Calculated properties

Compound; Symmetry; Functional; Remark; Result
PbMgSSe; P4/mmm, #123; DFT (PBEsol); -; conventional cell volume (4 atoms) 93.92 Å³
CsCl-type IrAl; -; DFT (PBEsol); -; unit-cell volume (Z = 1) 26.70 Å³
Rb2MnF5; P4/mmm, #123; r2SCAN+U; -; "conventional cell volume 151.2 Å³; number of atoms in the cell 8"
Cs3Ag3Bi2; R-3m, #166; r2SCAN+rVV10; -; conventional cell volume (hexagonal axes, Z = 3) 895.9 Å³
Al2NP; R3m; PET-OMat-S+D3(BJ) (machine-learned potential); -; "cell volume (hexagonal axes) 177.4 Å³; number of atoms in the cell 12"
Mg8Si3GeO16; Pm, #6; DFT (PBEsol); -; "cell volume 294.2 Å³; number of formula units Z 1; volume per atom 10.51 Å³"
Fe2CoNi; P4/mmm; SevenNet-0 (machine-learned potential); -; "unit cell volume (Z = 1) 45.56 Å³; volume per atom 11.39 Å³"
Ba2CaUO6; Fm-3m, #225; DFT (r2SCAN); -; "volume of the conventional unit cell 658.4 Å³; number of atoms in the cell 40"
BaMoOF4; Pbcm, #57; r2SCAN+U; -; "unit-cell volume 417.8 Å³; number of atoms in the cell 28; volume per atom 14.92 Å³"
LuYAl2O6; P4/mmm, #123; DFT (PBE); -; unit cell volume (10 atoms) 100.9 Å³
MgAgScSe3; Cm, #8; mBEEF; -; "unit cell volume 332.1 Å³; number of formula units Z 2"
NaVO3; C2/m, #12; DFT (r2SCAN); -; conventional cell volume (Z = 4) 305.8 Å³
LiTiRhGe; F-43m, #216; DFT (r2SCAN); -; "unit cell volume 218.8 Å³; number of formula units Z 4; volume per atom 13.68 Å³"
Mn2FeZn; P4/mmm; DFT (r2SCAN); doubtful: it relaxed to a cell whose proportions differ from the given one's by over 8%; volume of the conventional unit cell (Z = 1) 54.50 Å³
layered hexagonal ScN; -; DFT (PBEsol); -; volume of the unit cell (Z = 2) 52.52 Å³
w-BN; P6_3mc, #186; SevenNet-0 (machine-learned potential); -; "unit cell volume 23.89 Å³; number of atoms in the cell 4"